First-principles data

At the r²SCAN+rVV10 level, Na3PaCl7 (Cm) shows a density of states effective mass for electrons of 21 m0, an effective density of states for electrons at T = 300 K of 2.3e+21 cm⁻³, a gap to the next-higher conduction band in the same spin channel of 0.00 eV, an energy distance to the bottom of the conduction band of opposite spin of 0.45 eV, a m*<sub>DOS</sub>,h of 25 m0 and a VB effective density of states at 300 K of 3.1e+21 cm⁻³.